## trigonal Cd3MgSeTe3 (P3m1)
HSEsol results
lowest Γ-point phonon frequency excluding acoustic modes (imaginary reported as negative): 25.67 cm⁻¹

## tetragonal ZnAuPd (I4mm), (001) plane strained biaxially by +0.75%
HSE06 results
near-Fermi-level density of states (DOS, window half-width ≈ 0.2 eV): 0.283 states/eV per atom
mean magnitude of the group velocity on the Fermi surface: 9.935 10⁵ m/s
strain-induced change in total energy: 0.556 meV per atom
mean in-plane normal stress in the tension-positive convention: 0.800 GPa

## Pnnm PtO2(110) on F-43m ZnS(110)
r²SCAN+rVV10 with HSE06 band edges results
valence band offset ΔE_v (positive if lower in ZnS): 0.523 eV
conduction band offset ΔE_c (positive if lower in ZnS): -0.768 eV

## tetragonal BeMgGe2As4 (I-42m)
HSE06 results
calculated smallest direct band-gap energy E_g,dir: 0.55 eV
calculated SOC-corrected band gap: 0.33 eV
density ρ: 4.50 g/cc
decomposition energy (negative if stable): 57 meV per atom

## tetragonal ThK2Br2Cl4 (I4/mmm)
r²SCAN+rVV10 results
E above hull: 82 meV per atom
E_coh: 4.08 eV per atom
density ρ: 3.47 g/cc
formation energy E_f calculated with spin–orbit coupling (SOC): -2.259 eV per atom

## TiNbVIr (F-43m), (110) surface, 10.9 Å film
r²SCAN+SOC results
near-Fermi-level density of states (DOS, window half-width ≈ 0.2 eV): 0.858 states/eV per atom

## monoclinic SnAg2Cs2Te2S2 (C2/c)
r²SCAN+rVV10 results
formation energy per atom: -0.7 eV per atom

## trigonal Mo2SeS3 (P3m1)
r²SCAN and r²SCAN+rVV10 results
maximum polar-mode LO frequency ω_LO: 467 cm⁻¹

## Pt2AgB (P21/m), Zn substituting for Ag, 1 in 8
r2SCAN results
substitution energy: -0.5 eV

## MgIn2 (Immm)
r2SCAN results
intensity reflection coefficient at 450 nm: 89 %
intensity reflection coefficient at 550 nm: 89 %
intensity reflection coefficient at 633 nm: 88 %
intensity reflection coefficient at 650 nm: 87 %

## tetragonal Al4Ni3Ru2Ti (P4mm)
MVS results
near-Fermi-level density of states (DOS, window half-width ≈ 0.2 eV): 0.465 states/eV per atom

## Ta2Sb2S7 (Imm2)
r²SCAN+rVV10 results
G: 22.0 GPa
elastic modulus: 51.1 GPa
Poisson's ratio: 0.16
density ρ: 4.92 g/cc
incompressibility K: 14.2 GPa
A^U: 4.6